DFT results

MACE-MPA-0 (machine-learned potential) predicts that CdAl7Ir2Ba2 (space group No. 10) has a softest optical mode frequency at q = 0 (negative if unstable) of 46.45 cm⁻¹.
r²SCAN gives ordered LaNi2Sn0.5Ge1.5 (space group No. 115) an interband part of Im ε(ω) at a photon energy of 0.5 eV of 59, an interband part of Im ε(ω) at a photon energy of 0.75 eV of 37, an interband part of Im ε(ω) at a photon energy of 1 eV of 26, an interband part of Im ε(ω) at a photon energy of 1.25 eV of 18, an interband part of Im ε(ω) at a photon energy of 1.5 eV of 15 and an interband part of Im ε(ω) at a photon energy of 2 eV of 14.